{"formula": "Na8SF6", "sg": "R-3", "xc": "r²SCAN", "unit cell volume (hexagonal axes, 45 atoms) [Å³]": 690.3}
{"formula": "AlZn2CuTe4", "sg": "Ama2", "xc": "GGA-PBEsol", "unit cell volume (Z = 4) [Å³]": 875.3, "volume per atom [Å³]": 27.35}
{"formula": "TaNiGe", "sg": "P-62m", "xc": "SevenNet-0 (machine-learned potential)", "unit cell volume [Å³]": 129.6, "number of atoms in the cell": 9, "volume per atom [Å³]": 14.40}
{"formula": "SnAg2SrSe4", "sg": "I222", "xc": "r2SCAN+rVV10", "unit cell volume (16 atoms) [Å³]": 423.5}
{"formula": "NaAlTe2", "sg": "I-42d", "xc": "GGA-PBEsol", "unit cell volume (16 atoms) [Å³]": 527.8, "volume per atom [Å³]": 32.99}
{"formula": "Al3P2As", "sg": "Imm2", "xc": "GFN1-xTB (tight binding)", "unit cell volume (Z = 2) [Å³]": 257.0, "volume per atom [Å³]": 21.42}
{"formula": "CuAcOSe", "sg": "P4/nmm", "xc": "r²SCAN", "unit cell volume (8 atoms) [Å³]": 155.6}
{"formula": "IrHo", "sg": "Pm-3m", "xc": "r2SCAN+D3", "unit cell volume (Z = 1) [Å³]": 38.28}
{"formula": "Zn15Mg8BaS24", "sg": "P1", "xc": "r2SCANh", "unit cell volume (48 atoms) [Å³]": 1020}
{"formula": "Cu4Mg2La3", "sg": "C2/m", "xc": "r²SCAN", "unit cell volume (Z = 2) [Å³]": 409.7}
{"formula": "Al3PtZr2", "sg": "Cmmm", "xc": "TM", "unit cell volume [Å³]": 208.0, "number of atoms in the cell": 12}
{"formula": "Pd3In", "sg": "Pm-3m", "xc": "r²SCAN", "unit cell volume [Å³]": 64.28, "number of atoms in the cell": 4}
{"formula": "Ir2TaTi5", "sg": "P-4m2", "xc": "SevenNet-l3i5 (machine-learned potential)", "unit cell volume (Z = 1) [Å³]": 128.4, "volume per atom [Å³]": 16.05}
{"formula": "Mo3Ta2W", "sg": "Cmm2", "xc": "HSE06", "unit cell volume [Å³]": 195.3, "number of formula units Z": 2}
{"formula": "Hf6SiAs2", "sg": "P3", "xc": "r²SCAN", "unit cell volume [Å³]": 340.1, "number of formula units Z": 2, "volume per atom [Å³]": 18.90}
{"formula": "NiY", "sg": "Cmcm", "xc": "MACE-MPA-0 (machine-learned potential)", "unit cell volume (8 atoms) [Å³]": 162.7, "volume per atom [Å³]": 20.34}